First-principles data

Pb2MgUO6 [P21/c] was studied in DFT (r2SCAN), where its elastic stiffness constant C44 equals 64.0 GPa, its elastic stiffness constant C55 equals 50.4 GPa, its elastic stiffness constant C66 equals 43.5 GPa, its elastic stiffness constant C15 equals -11.3 GPa, its elastic stiffness constant C25 equals -5.5 GPa and its elastic stiffness constant C35 equals -21.4 GPa.
Within DFT (r2SCAN), Eu2Ru2O7 [Fd-3m] is found to have an elastic stiffness constant C11 of 286 GPa, an elastic stiffness constant C12 of 128 GPa and an elastic stiffness constant C44 of 90.0 GPa.
La2CuAu4Ga3 [P-4m2] was studied in DFT (r2SCAN), where its elastic stiffness constant C11 equals 149 GPa, its elastic stiffness constant C12 equals 58.3 GPa, its elastic stiffness constant C13 equals 94.0 GPa, its elastic stiffness constant C33 equals 134 GPa, its elastic stiffness constant C44 equals 28.4 GPa and its elastic stiffness constant C66 equals 9.5 GPa.
BiHfSbZr [No. 187] was studied in r²SCAN+rVV10, where its elastic stiffness constant C11 equals 132 GPa, its elastic stiffness constant C12 equals 76.0 GPa, its elastic stiffness constant C13 equals 83.2 GPa, its elastic stiffness constant C33 equals 143 GPa and its elastic stiffness constant C44 equals 93.6 GPa.
GaPSbSr₂ [No. 11] was studied in r²SCAN+rVV10, where its elastic stiffness constant C46 equals 2.5 GPa.
MgZnSi2As4 [I-4] was studied in DFT (r2SCAN), where its elastic stiffness constant C11 equals 110 GPa, its elastic stiffness constant C12 equals 49.5 GPa, its elastic stiffness constant C13 equals 55.4 GPa, its elastic stiffness constant C33 equals 99.0 GPa, its elastic stiffness constant C44 equals 52.5 GPa and its elastic stiffness constant C66 equals 47.3 GPa.
CrV2O6 [P-1] was studied in r²SCAN+U, where its elastic stiffness constant C44 equals 39.6 GPa, its elastic stiffness constant C55 equals 40.0 GPa, its elastic stiffness constant C66 equals 50.0 GPa, its elastic stiffness constant C14 equals -8.8 GPa, its elastic stiffness constant C15 equals 0.6 GPa and its elastic stiffness constant C16 equals 10.6 GPa.
Within r²SCAN+U, NiCr3P6Te2O24 [P1] is found to have an elastic stiffness constant C45 of -1.4 GPa, an elastic stiffness constant C46 of -0.4 GPa and an elastic stiffness constant C56 of -1.7 GPa.